Computed values

When CaTi2O4-type magnesium aluminate (calculated at 600 K) is calculated with r2SCAN, the lattice thermal conductivity (κ_l) along [100] is 9.4 W/(m·K), the lattice thermal conductivity κ_l in the b direction is 7.1 W/(m·K) and the lattice thermal conductivity κ_l in the c direction is 6.3 W/(m·K).

We ran r²SCAN+U on RbVF4·2H2O (C2/c, #15) (calculated at 300 K) and found that its lattice thermal conductivity is 0.94 W/(m·K), its isotopically pure lattice thermal conductivity is 0.94 W/(m·K), its lattice thermal conductivity at a grain size of 100 nm is 0.92 W/(m·K), its lattice thermal diffusivity α_L is 0.43 mm²/s and its C_V is 2.21 MJ/(m³ K).

We ran r²SCAN+U on CuFeAlO4 (P21) (at 300 K) and found that its lattice thermal conductivity is 7.5 W/(m·K), its isotopically pure lattice thermal conductivity is 7.5 W/(m·K), its lattice thermal conductivity at a grain size of 100 nm is 4.3 W/(m·K), its lattice thermal diffusivity α_L is 2.4 mm²/s, its C_V is 3.09 MJ/(m³ K) and its anharmonic phonon linewidth as a percentage of phonon frequency (weighted by heat capacity) is 2.2.

We ran r2SCAN on Gd3Y13O24 (C2, #5) (calculated at 600 K) and found that its lattice thermal conductivity is 5.0 W/(m·K), its isotopically pure lattice thermal conductivity is 5.0 W/(m·K), its lattice thermal conductivity at a grain size of 100 nm is 3.3 W/(m·K), its lattice thermal diffusivity α_L is 1.9 mm²/s, its C_V is 2.60 MJ/(m³ K) and its anharmonic phonon linewidth as a percentage of phonon frequency (weighted by heat capacity) is 3.1.

We ran r2SCAN on rock-salt indium nitride (calculated at 300 K) and found that its lattice thermal conductivity is 15 W/(m·K), its isotopically pure lattice thermal conductivity is 15 W/(m·K), its lattice thermal conductivity at a grain size of 100 nm is 8.0 W/(m·K), its lattice thermal diffusivity α_L is 5.3 mm²/s, its C_V is 2.76 MJ/(m³ K) and its anharmonic phonon linewidth as a percentage of phonon frequency (weighted by heat capacity) is 4.6. When InN (P63mc) is measured, the thermal conductivity is 1.2 W/(cm K).

We ran r2SCAN on Li2CdSiO4 (Pnma, #62) (calculated at 300 K) and found that its lattice thermal conductivity is 6.2 W/(m·K), its isotopically pure lattice thermal conductivity is 6.3 W/(m·K), its lattice thermal conductivity at a grain size of 100 nm is 3.7 W/(m·K), its lattice thermal diffusivity α_L is 2.4 mm²/s, its C_V is 2.61 MJ/(m³ K) and its anharmonic phonon linewidth as a percentage of phonon frequency (weighted by heat capacity) is 1.8.

When La4VOSe6 (P63mc, #186) (calculated at 600 K) is calculated with r2SCAN, the lattice thermal conductivity (κ_l) along [100] is 0.47 W/(m·K), the lattice thermal conductivity κ_l in the b direction is 0.47 W/(m·K) and the lattice thermal conductivity κ_l in the c direction is 0.59 W/(m·K).

When BaBiO(AsO4) (P-1, #2) (calculated at 300 K) is calculated with r2SCAN, the lattice thermal conductivity is 2.4 W/(m·K), the isotopically pure lattice thermal conductivity is 2.4 W/(m·K), the lattice thermal conductivity at a grain size of 100 nm is 1.8 W/(m·K), the lattice thermal diffusivity α_L is 1.3 mm²/s, the C_V is 1.90 MJ/(m³ K) and the anharmonic phonon linewidth as a percentage of phonon frequency (weighted by heat capacity) is 3.0.

We ran r2SCAN on LaCrSe3 (Pnma, #62) (calculated at 300 K) and found that its lattice thermal conductivity (κ_l) along [100] is 2.3 W/(m·K), its lattice thermal conductivity κ_l in the b direction is 4.8 W/(m·K) and its lattice thermal conductivity κ_l in the c direction is 2.2 W/(m·K).

When Ba2LaPaO6 (P21/c, #14) (calculated at 300 K) is calculated with r2SCAN, the lattice thermal conductivity (κ_l) along [100] is 1.9 W/(m·K), the lattice thermal conductivity κ_l in the b direction is 1.9 W/(m·K) and the lattice thermal conductivity κ_l in the c direction is 1.9 W/(m·K).

We ran r²SCAN+U on Sc2CrVO6 (R3) (at 300 K) and found that its lattice thermal conductivity (κ_l) along [100] is 15 W/(m·K), its lattice thermal conductivity κ_l in the b direction is 15 W/(m·K) and its lattice thermal conductivity κ_l in the c direction is 13 W/(m·K).

We ran r2SCAN on zinc titanium nitride (ZnTiN2) (I-42d, #122) (calculated at 300 K) and found that its lattice thermal conductivity (κ_l) along [100] is 27 W/(m·K), its lattice thermal conductivity κ_l in the b direction is 27 W/(m·K) and its lattice thermal conductivity κ_l in the c direction is 30 W/(m·K).

When InCrO3 (R-3, #148) (calculated at 600 K) is calculated with r²SCAN+U, the lattice thermal conductivity is 6.8 W/(m·K), the isotopically pure lattice thermal conductivity is 6.8 W/(m·K), the lattice thermal conductivity at a grain size of 100 nm is 4.2 W/(m·K), the lattice thermal diffusivity α_L is 2.0 mm²/s, the C_V is 3.42 MJ/(m³ K) and the anharmonic phonon linewidth as a percentage of phonon frequency (weighted by heat capacity) is 2.6.

We ran r²SCAN+rVV10 on SnS2 (R-3m) (at 600 K) and found that its lattice thermal conductivity is 4.9 W/(m·K), its isotopically pure lattice thermal conductivity is 5.0 W/(m·K), its lattice thermal conductivity at a grain size of 100 nm is 3.7 W/(m·K), its lattice thermal diffusivity α_L is 2.8 mm²/s, its C_V is 1.74 MJ/(m³ K) and its anharmonic phonon linewidth as a percentage of phonon frequency (weighted by heat capacity) is 4.1.

When KNb3O8 (Cmcm) (at 600 K) is calculated with r2SCAN, the lattice thermal conductivity (κ_l) along [100] is 2.9 W/(m·K), the lattice thermal conductivity κ_l in the b direction is 0.83 W/(m·K) and the lattice thermal conductivity κ_l in the c direction is 1.4 W/(m·K).

We ran r2SCAN on BaBi2Ga2O7 (C2, #5) (calculated at 300 K) and found that its lattice thermal conductivity is 1.5 W/(m·K), its isotopically pure lattice thermal conductivity is 1.5 W/(m·K), its lattice thermal conductivity at a grain size of 100 nm is 1.2 W/(m·K), its lattice thermal diffusivity α_L is 0.79 mm²/s, its C_V is 1.86 MJ/(m³ K) and its anharmonic phonon linewidth as a percentage of phonon frequency (weighted by heat capacity) is 3.2.

We ran r2SCAN on HfTaO3N (P21, #4) (calculated at 300 K) and found that its lattice thermal conductivity (κ_l) along [100] is 13 W/(m·K), its lattice thermal conductivity κ_l in the b direction is 14 W/(m·K) and its lattice thermal conductivity κ_l in the c direction is 12 W/(m·K).

We ran r²SCAN+U on Y4CoCr3O12 (P-1, #2) (calculated at 300 K) and found that its lattice thermal conductivity is 9.9 W/(m·K), its isotopically pure lattice thermal conductivity is 9.9 W/(m·K), its lattice thermal conductivity at a grain size of 100 nm is 5.8 W/(m·K), its lattice thermal diffusivity α_L is 3.4 mm²/s, its C_V is 2.91 MJ/(m³ K) and its anharmonic phonon linewidth as a percentage of phonon frequency (weighted by heat capacity) is 1.3.

When Sr2MnTiO6 (P4/mmm) (at 300 K) is calculated with r²SCAN+U, the lattice thermal conductivity (κ_l) along [100] is 6.9 W/(m·K), the lattice thermal conductivity κ_l in the b direction is 6.9 W/(m·K) and the lattice thermal conductivity κ_l in the c direction is 8.8 W/(m·K).

We ran r2SCAN on Gd4Zr3O12 (P-1, #2) (calculated at 300 K) and found that its lattice thermal conductivity is 2.9 W/(m·K), its isotopically pure lattice thermal conductivity is 2.9 W/(m·K), its lattice thermal conductivity at a grain size of 100 nm is 2.1 W/(m·K), its lattice thermal diffusivity α_L is 1.2 mm²/s, its C_V is 2.44 MJ/(m³ K) and its anharmonic phonon linewidth as a percentage of phonon frequency (weighted by heat capacity) is 3.0.

We ran r²SCAN+U on ZnFeP2O7 (P-1, #2) (calculated at 600 K) and found that its lattice thermal conductivity is 1.6 W/(m·K), its isotopically pure lattice thermal conductivity is 1.6 W/(m·K), its lattice thermal conductivity at a grain size of 100 nm is 1.6 W/(m·K), its lattice thermal diffusivity α_L is 0.51 mm²/s, its C_V is 3.23 MJ/(m³ K) and its anharmonic phonon linewidth as a percentage of phonon frequency (weighted by heat capacity) is 6.6.

We ran r2SCAN on ZnIn2SnO6 (R3, #146) (calculated at 600 K) and found that its lattice thermal conductivity is 3.4 W/(m·K), its isotopically pure lattice thermal conductivity is 3.4 W/(m·K), its lattice thermal conductivity at a grain size of 100 nm is 2.6 W/(m·K), its lattice thermal diffusivity α_L is 1.1 mm²/s, its C_V is 3.22 MJ/(m³ K) and its anharmonic phonon linewidth as a percentage of phonon frequency (weighted by heat capacity) is 4.7.

When NdY3S6 (P21/m, #11) (calculated at 600 K) is calculated with r2SCAN, the lattice thermal conductivity is 1.8 W/(m·K), the isotopically pure lattice thermal conductivity is 1.8 W/(m·K), the lattice thermal conductivity at a grain size of 100 nm is 1.5 W/(m·K), the lattice thermal diffusivity α_L is 1.0 mm²/s, the C_V is 1.71 MJ/(m³ K) and the anharmonic phonon linewidth as a percentage of phonon frequency (weighted by heat capacity) is 3.4.

When AgHg2AlTe4 (I-42m, #121) (calculated at 300 K) is calculated with r²SCAN+rVV10, the lattice thermal conductivity (κ_l) along [100] is 0.61 W/(m·K), the lattice thermal conductivity κ_l in the b direction is 0.61 W/(m·K) and the lattice thermal conductivity κ_l in the c direction is 0.43 W/(m·K).

We ran r2SCAN on CoSF (P2/m, #10) (calculated at 600 K) and found that its lattice thermal conductivity (κ_l) along [100] is 3.6 W/(m·K), its lattice thermal conductivity κ_l in the b direction is 6.1 W/(m·K) and its lattice thermal conductivity κ_l in the c direction is 2.2 W/(m·K).

We ran r²SCAN+rVV10 on BiIn2S4 (P4/nnc, #126) (calculated at 600 K) and found that its lattice thermal conductivity is 1.1 W/(m·K), its isotopically pure lattice thermal conductivity is 1.1 W/(m·K), its lattice thermal conductivity at a grain size of 100 nm is 0.94 W/(m·K), its lattice thermal diffusivity α_L is 0.75 mm²/s, its C_V is 1.50 MJ/(m³ K) and its anharmonic phonon linewidth as a percentage of phonon frequency (weighted by heat capacity) is 7.3.

When In2SiTe (I-42d, #122) (calculated at 300 K) is calculated with r²SCAN+rVV10, the lattice thermal conductivity is 6.1 W/(m·K), the isotopically pure lattice thermal conductivity is 6.2 W/(m·K), the lattice thermal conductivity at a grain size of 100 nm is 3.1 W/(m·K), the lattice thermal diffusivity α_L is 5.0 mm²/s, the C_V is 1.23 MJ/(m³ K) and the anharmonic phonon linewidth as a percentage of phonon frequency (weighted by heat capacity) is 0.76.

We ran r2SCAN on BaCu2GeS4 (P3121, #152) (calculated at 300 K) and found that its lattice thermal conductivity is 1.8 W/(m·K), its isotopically pure lattice thermal conductivity is 1.8 W/(m·K), its lattice thermal conductivity at a grain size of 100 nm is 1.1 W/(m·K), its lattice thermal diffusivity α_L is 1.0 mm²/s, its C_V is 1.76 MJ/(m³ K) and its anharmonic phonon linewidth as a percentage of phonon frequency (weighted by heat capacity) is 4.6.

We ran r2SCAN on PtTiO4 (I41md, #109) (calculated at 600 K) and found that its lattice thermal conductivity is 6.6 W/(m·K), its isotopically pure lattice thermal conductivity is 6.6 W/(m·K), its lattice thermal conductivity at a grain size of 100 nm is 5.0 W/(m·K), its lattice thermal diffusivity α_L is 1.9 mm²/s, its C_V is 3.53 MJ/(m³ K) and its anharmonic phonon linewidth as a percentage of phonon frequency (weighted by heat capacity) is 3.5.

We ran r2SCAN on CaAl12Si4O27 (P-3, #147) (calculated at 300 K) and found that its lattice thermal conductivity (κ_l) along [100] is 8.9 W/(m·K), its lattice thermal conductivity κ_l in the b direction is 8.9 W/(m·K) and its lattice thermal conductivity κ_l in the c direction is 9.6 W/(m·K).

We ran r2SCAN on BaMgP2O7 (P21/c) (at 300 K) and found that its lattice thermal conductivity (κ_l) along [100] is 1.4 W/(m·K).

We ran r²SCAN+rVV10 on CdAlSbSe (R3m) (at 300 K) and found that its lattice thermal conductivity is 8.8 W/(m·K), its isotopically pure lattice thermal conductivity is 9.0 W/(m·K), its lattice thermal conductivity at a grain size of 100 nm is 4.5 W/(m·K), its lattice thermal diffusivity α_L is 6.5 mm²/s, its C_V is 1.35 MJ/(m³ K) and its anharmonic phonon linewidth as a percentage of phonon frequency (weighted by heat capacity) is 1.1.